We ran r2SCAN meta-GGA on Ba2CePtO6 (Fm-3m) and found that its shear modulus G is 67.3 GPa, its tensile modulus is 176 GPa, its ν is 0.31, its density is 7.81 g/cc, its bulk modulus B is 153 GPa and its universal anisotropic index is 0.45. We ran r2SCAN meta-GGA on Ti₆Au₂ON (Fm3̄m, #225) and found that its J_s is 0.24 T and its spin polarization at E_F is 27 %. We ran DFT (PBEsol) on C40 TaSi₂ (P6₄22, #181) ((0001) plane strained biaxially by +1.5%, remaining dimensions unchanged) and found that its calculated E_gap is 0.00 eV. Experiment gives unstrained TaSi2 (P6222) a band gap of 0 eV (a metal, no gap). We ran r2SCAN+rVV10 with HSE06 band edges on Fm-3m Al(100) on P21/c La2Si2O7(100) (remark: this method failed a lab check: a barrier's change between two metals on one substrate) and found that its E_c − E_F at the interface is 4.32 eV and its E_F − E_v at the interface is 2.63 eV. When MgNi₆Si₄ (magnesium nickel silicide) (P6̄m2, #187) is calculated with r2SCAN meta-GGA, the Ni–Si nearest-neighbor distance is 2.25 angstrom and the Mg–Si nearest-neighbor distance is 2.80 angstrom. When the Ti-Hg-Cd compound TiHg₂Cd (P4/mmm, #123) is calculated with r2SCAN + SOC, the net spin magnetization is 0.23 T. When SrRhSi₆ (strontium rhodium silicide) (P4/mmm, #123) is calculated with PBEsol+DMFT, the largest lasting magnetic moment of any d shell in the paramagnetic regime is 0.040 Bohr magnetons, the max. d-shell μ_inst is 1.148 Bohr magnetons and the quasiparticle mass enhancement is 1.006. We ran r2SCAN meta-GGA on the Pd-Cu-Al compound PdCu₃Al₂ (C2/m, #12) and found that its C_abs/V of a small sphere in water (400–700 nm) is 22 μm²/μm³ and its C_abs/V of a small sphere in water (700–1350 nm) is 3.0 μm²/μm³. When NaCo₂AlF₈ (sodium cobalt aluminum fluoride) (P2/m, #10) is calculated with r2SCAN+U, the m_h* (16° from c*) is 37 m_e. When Cs2PO3F (Pnma) is calculated with r2SCAN meta-GGA, the Fröhlich coupling constant α for electrons is 4.22, the stabilisation energy of the electron polaron is 125 meV, the effective mass of the electron polaron is 1.3 m_e, the Fröhlich α (holes) is 18.4 and the effective LO phonon energy ħω_LO is 28 meV. When Ga₂AsP(100) [P4̄m2] [zincblende (110)] deposited on Pb₂ZrTiO₆(110) [I4mm] [perovskite (100)] is calculated with r2SCAN+rVV10 with HSE06 band edges, the valence band offset of the film with respect to the substrate is 1.86 eV. When MgGeP2 (I-42d) is calculated with r2SCAN meta-GGA, the frequency of the strongest IR mode is 375 1/cm, the integrated intensity of the strongest infrared absorption band is 735 km/mol, the total infrared intensity is 1498 km/mol and the frequency of the highest polar LO mode is 419 1/cm. When CsRbCuF₄ (cesium rubidium copper fluoride) (Cmcm, #63) is calculated with r2SCAN shifted to the HSE06 gap, the threshold energy for direct absorption of 1 per micrometer is 4.08 eV, the calculated excess of the optical onset over the energy gap is 0.36 eV, the threshold energy for direct absorption of 10 per micrometer is 4.16 eV, the linear absorption coefficient (direct transitions, 589 nm) is 0.00 per μm and the ideal PCE at 0.5 μm absorber thickness (direct transitions only) is 0.0 %. We ran r2SCAN meta-GGA on TaON (P2₁/c, #14) and found that its shear modulus G is 66 GPa and its tensile modulus is 181 GPa. When Rh₂PdInB (rhodium palladium indium boride) (P4/mmm, #123) is calculated with r2SCAN meta-GGA, the worst-axis resistivity scaling figure of merit ρ_0 × λ is 60.8 ×10⁻¹⁶ Ω m². We ran r2SCAN meta-GGA on Ra2PuN3 (Cmcm) and found that its hole mass along the a-axis is 0.86 m_e, its c-axis hole mass m_h,c is 1.0 m_e and its hole eff. mass (b direction) is 2.7 m_e. We ran r2SCAN+rVV10 with HSE06 band edges on I4/mmm Ba2ZrS4(001) on P63mc ZnO(10-10) and found that its valence band offset of the film with respect to the substrate is 0.531 eV and its conduction band offset of the film with respect to the substrate is -0.629 eV. We ran r2SCAN meta-GGA on the Ti-Ir-Ga compound TiIr₅Ga₄ (P4/mmm, #123) and found that its Ti 3d projected DOS at the Fermi level (states/eV per Ti atom) is 0.72, its Ir 5d projected DOS at the Fermi level (states/eV per Ir atom) is 0.55, its Ga 4s projected DOS at the Fermi level (states/eV per Ga atom) is 0.061 and its Ga 4p projected DOS at the Fermi level (states/eV per Ga atom) is 0.11. When Sn₂Te₃ (tin telluride) (P1, #1) is calculated with DFT (PBEsol), the ΔE_f is -0.15 eV atom⁻¹. We ran r2SCAN meta-GGA on the Mössbauer signal from 99Ru nuclei in Ta-Ru compound Ta₄Ru (I4/m, #87) and found that its Ru IS vs. Ru metal is 0.00 mm/s, its signed quadrupole coupling constant (QCC) of Ru is 0.44 mm/s, its V_zz at the Ru nucleus is 5.69 ×10²¹ V/m² and its η_Q(Ru) is 0.00. When K₃Na₃PuI₈ (potassium sodium plutonium iodide) (R3̄m, #166) is calculated with r2SCAN+U, the Na–I nearest-neighbor distance is 3.27 angstrom, the Pu–I nearest-neighbor distance is 3.27 angstrom and the K–I nearest-neighbor distance is 3.51 angstrom. We ran r2SCAN meta-GGA on the (112̄0) surface plane of AuRhS₂ (gold rhodium sulfide) (R3̄m, #166) (top layer AuRhS₂, then AuRhS₂) and found that its outward displacement of the outermost Au atoms relative to the slab centre is -0.46 angstrom, its outward displacement of the outermost Rh atoms relative to the slab centre is -0.19 angstrom and its outward displacement of the outermost S atoms relative to the slab centre is -0.03 angstrom. When Pb₂La₂ZnW₂O₁₂ (R3̄, #148) is calculated with CHGNet 0.3.0 (machine-learned potential), the Voigt–Reuss–Hill shear modulus is 25.82 GPa, the Young's modulus (Voigt–Reuss–Hill average) is 68.99 GPa, the elastic stiffness coefficient c11 is 131.4 GPa, the elastic stiffness coefficient c12 is 86.73 GPa, the elastic stiffness coefficient c13 is 40.06 GPa and the elastic stiffness coefficient c33 is 79.13 GPa. We ran r2SCAN meta-GGA on CaBi₂HfO₆ (calcium bismuth hafnium oxide) (R3, #146) and found that its averaged Ca self-IFC is 156 N/m, its averaged Bi self-IFC is 183 N/m, its averaged Hf self-IFC is 365 N/m and its averaged O self-IFC is 150 N/m. We ran r2SCAN meta-GGA on Eu3Pd2 (R-3) and found that its magnetization M is 4.33 μB/atom. When Sr₃Sn₂O₇(100) [Cmcm] covered by Ba₂ZnAs₂(110) [Ibam] is calculated with r2SCAN+rVV10, the interfacial work of separation is 0.50 J m-2, the shortest nearest-neighbor distance across the interface is 2.65 angstrom and the interface dipole barrier is 0.61 eV. When Cs₂GeI₂Cl₄ (I4/mmm, #139) is calculated with r2SCAN+rVV10, the average volume of cesium atoms by Bader partitioning is 37.4 Å³, the average volume of germanium atoms by Bader partitioning is 10.7 Å³, the average volume of iodine atoms by Bader partitioning is 44.2 Å³ and the average volume of chlorine atoms by Bader partitioning is 30.5 Å³. When K₃BiPu₂Te₆ (potassium bismuth plutonium telluride) (C2/m, #12) is calculated with r2SCAN+rVV10 shifted to the HSE06 gap, the long-wavelength refractive index is 2.53, the ε_∞ is 6.38, the refractive index n (λ = 589 nm) is 2.79, the Δn(λ → ∞) is 0.238, the birefringence at 589 nm is 0.441 and the threshold energy for direct absorption of 1 per micrometer is 2.15 eV. We ran r2SCAN+rVV10 on Ca4BiSbN (I4mm) and found that its interband part of Im ε(ω) at a photon energy of 3 eV is 3.1 and its interband part of Im ε(ω) at a photon energy of 5 eV is 8.4. We ran HSE06 hybrid DFT on AlIn3P3Sb (Pm) and found that its V/N is 26.3 Å³/atom. When the Ta-Rh compound TaRh₂ (Cmmm, #65) (-0.8% (001) biaxial strain) is calculated with r2SCAN meta-GGA, the unit cell dimension a is 3.880 angstrom, the length of lattice vector b is 11.90 angstrom, the lattice parameter c is 3.838 angstrom, the density is 14.50 g/cc, the ⟨d_NN⟩ is 2.684 angstrom and the shortest Ta–neighbor distance in the first coordination shell is 2.656 angstrom. When Tl₂ZnGeTe₄ (I4̄2m, #121) is calculated with r2SCAN+rVV10, the Tl 6s PDOS per atom integrated over occupied states is 1.9, the occupied Tl 6s band centre relative to the VBM is -4.94 eV, the Tl 6p PDOS per atom integrated over occupied states is 1.2, the Zn 3d PDOS per atom integrated over occupied states is 10, the occupied Zn 3d band centre relative to the VBM is -6.93 eV and the Ge 4s PDOS per atom integrated over occupied states is 1.4.